Computed values

Formula  Symmetry  System  Functional  Remark  Result
Hf2C  Fd-3m  Si at infinite dilution  r2SCAN meta-GGA  it replaces C  solution energy E_sol at solute saturation 2.90 eV; change in volume on solute incorporation 12.4 Å³ per solute atom
Co2B  I4/mcm  dilute Zn solute  r2SCAN meta-GGA  it replaces Co  solution energy E_sol at solute saturation 0.83 eV; change in volume on solute incorporation 2.2 Å³ per solute atom
Mn3Sn2  Pnma  Cu at infinite dilution  r2SCAN meta-GGA  it replaces Mn  solution energy E_sol at solute saturation 0.19 eV; change in volume on solute incorporation -1.2 Å³ per solute atom
cubic scandium dodecaboride  -  Al at infinite dilution  r2SCAN meta-GGA  it replaces Sc  solution energy E_sol at solute saturation 2.81 eV; change in volume on solute incorporation -0.9 Å³ per solute atom
Sr2CuMnO3S  P4/nmm  dilute Y solute  r2SCAN meta-GGA  it replaces Sr  solution energy E_sol at solute saturation 0.20 eV; change in volume on solute incorporation -1.2 Å³ per solute atom
ZrFe4P2  P42/mnm  Si at infinite dilution  r2SCAN meta-GGA  it replaces P  solution energy E_sol at solute saturation 0.48 eV; change in volume on solute incorporation 2.2 Å³ per solute atom
TiVMn2  P4/mmm  Ca at infinite dilution  r2SCAN meta-GGA  it replaces Ti  solution energy E_sol at solute saturation 2.83 eV; change in volume on solute incorporation 40.6 Å³ per solute atom
Hf3AlN  Cmcm  dilute O solute on N's site  r2SCAN meta-GGA  -  solution energy E_sol at solute saturation 0.24 eV; change in volume on solute incorporation -0.5 Å³ per solute atom
β1-Cu3Al  Fm-3m  dilute Ca solute  r2SCAN meta-GGA  it replaces Al  solution energy E_sol at solute saturation 2.12 eV; change in volume on solute incorporation 12.6 Å³ per solute atom
Sc2RuAl3  P63/mmc  Sr at infinite dilution  r2SCAN meta-GGA  it replaces Sc  solution energy E_sol at solute saturation 1.27 eV; change in volume on solute incorporation 11.6 Å³ per solute atom
NiCu7  Fm-3m  Si at infinite dilution  r2SCAN meta-GGA  it replaces Cu  solution energy E_sol at solute saturation 0.99 eV; change in volume on solute incorporation 0.2 Å³ per solute atom
BaMo6S8  R-3  Sn at infinite dilution  r2SCAN meta-GGA  it replaces Ba  solution energy E_sol at solute saturation 0.68 eV; change in volume on solute incorporation -7.6 Å³ per solute atom
ScMnGe  P-62m  V at infinite dilution  r2SCAN meta-GGA  it replaces Sc  solution energy E_sol at solute saturation -0.13 eV; change in volume on solute incorporation -6.5 Å³ per solute atom; impurity magnetic moment 2.2 Bohr magnetons
Ru4Al3B2  P4/mmm  Hf at infinite dilution  r2SCAN meta-GGA  it replaces Al  solution energy E_sol at solute saturation 0.51 eV; change in volume on solute incorporation 6.8 Å³ per solute atom
WC-type molybdenum mononitride  -  Si at infinite dilution  r2SCAN meta-GGA  it replaces N  solution energy E_sol at solute saturation 2.81 eV; change in volume on solute incorporation 10.5 Å³ per solute atom